Calculated properties

## tetragonal Zr3TaN4 [P4/mmm, No. 123]
PBEsol results
volume of the conventional unit cell: 91.44 Å³
number of formula units Z: 1

## trigonal CsSb(PO4)2 [P-3, No. 147]
r²SCAN+rVV10 results
unit cell volume: 183.1 Å³
number of formula units Z: 1
volume per atom: 15.26 Å³

## rhombohedral Li14Cu12Te13 [R3, No. 146]
r²SCAN+rVV10 results
unit cell volume (hexagonal axes): 2190 Å³
number of formula units Z: 3

## orthorhombic PdAuIn8 [C222, No. 21]
PBE results
cell volume V (Z = 2): 504.0 Å³

## C40 VSi2 [P6422]
PBEsol results
cell volume: 112.0 Å³
number of atoms in the cell: 9

## orthorhombic Bi4O4Cl3Br [Amm2, No. 38]
PBE+D3(BJ) results
cell volume V: 461.7 Å³
number of formula units Z: 2

## CsCl-type RuAl
LDA results
unit cell volume (2 atoms): 25.94 Å³
volume per atom: 12.97 Å³

## cubic ordered Cs0.875Na0.125Pb [Pa-3, No. 205]
r²SCAN+rVV10 results
unit cell volume (64 atoms): 3096 Å³